[r2SCAN] Zr4CdC2As [P-6m2] (remark: doubtful): volume of the unit cell (Z = 1) = 140.0 Å³
[MACE-MPA-0 (machine-learned potential)] Pt3Cu2Ga [P2/m]: unit cell volume (Z = 1) = 84.82 Å³
[r2SCAN] ZrNaSb [#129]: cell volume (6 atoms) = 165.7 Å³, volume per atom = 27.62 Å³
[PBEsol] Mn₅PbS₆ [#156]: cell volume V = 265.2 Å³, number of formula units Z = 1, volume per atom = 22.10 Å³
[HSE06] AgPtMo₆ [#200]: unit-cell volume = 123.3 Å³, number of atoms in the cell = 8
[PBE] orthorhombic CuSrO₂: volume of the conventional unit cell = 236.9 Å³, number of formula units Z = 4
[r2SCAN+rVV10] Ge2SiAs [R-3m]: volume of the unit cell (hexagonal axes, 24 atoms) = 535.4 Å³
[HSE06] Sr₃ONF [#11]: unit cell volume = 439.0 Å³, number of formula units Z = 4
[optB86b-vdW] HfZrAsI2 [P3m1]: volume of the unit cell = 136.9 Å³, number of atoms in the cell = 5, volume per atom = 27.38 Å³
[PET-MAD-S 1.6 (machine-learned potential)] ZnAg₂SiO₄ [#7]: unit cell volume = 207.7 Å³, number of atoms in the cell = 16
[r2SCANh] Zn8Al15BO32 [R-3m]: volume of the unit cell (hexagonal axes) = 1546 Å³, number of atoms in the cell = 168
[r2SCAN] Zn₁₉Si₉O₄₀S [#1]: unit cell volume (Z = 1) = 794.9 Å³, volume per atom = 11.52 Å³
[r2SCAN] Y₂LaN₃ [#12]: conventional cell volume = 383.3 Å³, number of atoms in the cell = 24
[WC] Hg₃Cd₃SSe₅ [#156]: volume of the conventional unit cell (12 atoms) = 331.1 Å³
[MACE-MPA-0 (machine-learned potential)] Sn₄In₃Au [#12]: volume of the conventional unit cell = 456.9 Å³, number of atoms in the cell = 16
[PBEsol] GeS₂ [#136]: unit-cell volume = 116.9 Å³, number of atoms in the cell = 6
[HSE06] Cu₂LiCsBr₄ [#23]: volume of the unit cell = 548.8 Å³, number of formula units Z = 2
[LDA] GaBN2 [P3m1]: unit cell volume (Z = 1) = 33.73 Å³
[HSE06] LaAgNiZn [R3m]: cell volume V (hexagonal axes) = 246.9 Å³, number of formula units Z = 3
[r2SCAN] Nd6TaO12 [P-1]: cell volume = 288.8 Å³, number of atoms in the cell = 19
[r2SCAN+rVV10] InRhSc [#189]: volume of the conventional unit cell (Z = 3) = 165.2 Å³
[PBEsol] AlGa₂P₂As [#119]: unit cell volume = 252.5 Å³, number of atoms in the cell = 12
[r2SCAN] Co₂Mg₃Sm₄ [#10]: volume of the conventional unit cell = 226.3 Å³, number of atoms in the cell = 9
[SG4] C15 Co₂Ti: unit cell volume (24 atoms) = 281.4 Å³
[EAM (force field)] PdPt₃ [#139]: volume of the unit cell = 119.2 Å³, number of formula units Z = 2, volume per atom = 14.90 Å³
[r2SCAN+rVV10] AuF₂ [#64]: volume of the conventional unit cell = 178.9 Å³, number of formula units Z = 4
[SG4] Al₂RhRu₂Mo [#99]: unit cell volume = 81.21 Å³, number of atoms in the cell = 6
[r2SCAN] Pd₉Nb₂Mg [#123]: volume of the conventional unit cell (12 atoms) = 183.0 Å³
[r2SCAN] BaThIr4Ge4 [P4/mmm]: volume of the conventional unit cell (10 atoms) = 195.6 Å³
[r2SCAN] TaO₅P [#85]: conventional cell volume = 166.2 Å³, number of formula units Z = 2
[r2SCAN] CaH₂ [#136]: unit cell volume (Z = 2) = 94.35 Å³, volume per atom = 15.73 Å³
[MS2] HfZr2W3N6 [P3]: volume of the conventional unit cell = 138.3 Å³, number of formula units Z = 1